First-principles data

trigonal Gd2SnBr2 (space group #164); r2SCAN+rVV10; magnetic moment 0.00 μB/atom
orthorhombic bismuth selenobromide (BiSeBr) (space group #31); r2SCAN+rVV10; magnetic moment 0.00 μB/atom
cubic RbK3Br4 (space group #221); r²SCAN; magnetic moment 0.00 μB/atom
cubic Cs2Hg (space group #225); GGA-PBE; magnetic moment 0.00 μB/atom
hexagonal calcium monophosphide (CaP) (space group #189); HSEsol; magnetic moment 0.00 μB/atom
MnCoPtNi, slab model of the (110) surface, slab thickness of about 8 Å, indexed in the ordered cell, Mn atoms nearest the surface replaced with Cu; GGA-PBEsol; magnetic moment 1.12 μB/atom
trigonal Co9O (space group #164); GGA-PBE; magnetic moment 1.32 μB/atom
orthorhombic Li2CoCrO4 (space group #74); r2SCANh; magnetic moment 0.00 μB/atom
orthorhombic KNaNi2O4 (space group #25); r2SCAN+U; magnetic moment 0.00 μB/atom
Ir3Pt2B (space group R3m); r²SCAN; magnetic moment 0.00 μB/atom
monoclinic AlO(OH)·H2O (space group #4); r2SCAN+D4; magnetic moment 0.00 μB/atom
KLiCdS2 (space group I-4m2); r²SCAN; magnetic moment 0.00 μB/atom
monoclinic strontium zinc tungstate (Sr2ZnWO6) (space group #12); HSEsol; magnetic moment 0.00 μB/atom
monoclinic RbNa3SnO3 (space group #5); r²SCAN; magnetic moment 0.00 μB/atom
tetragonal SrZnCl4 (space group #88); r2SCAN+rVV10; magnetic moment 0.00 μB/atom
tetragonal Mg4Ni3O8 (space group #139); r²SCAN; magnetic moment 0.00 μB/atom
rhombohedral CaCo2SbO6 (space group #146); r²SCAN; magnetic moment 0.30 μB/atom
orthorhombic phospham (PN2H) (space group #19); r²SCAN; magnetic moment 0.00 μB/atom
hexagonal W2Ir3Zn (space group #187); r²SCAN; magnetic moment 0.00 μB/atom
SrRhP (space group P63/mmc); GGA-PBEsol; magnetic moment 0.00 μB/atom
rhombohedral KAu5P2 (space group #160); r²SCAN; magnetic moment 0.00 μB/atom
tetragonal cobalt(II) fluoride (CoF2) (space group #122); r2SCAN+U; magnetic moment 0.00 μB/atom
trigonal CsBa2YPa2O9 (space group #164); r²SCAN; magnetic moment 0.00 μB/atom
tetragonal Mn3Rh4Sn (space group #139); r²SCAN; magnetic moment 1.71 μB/atom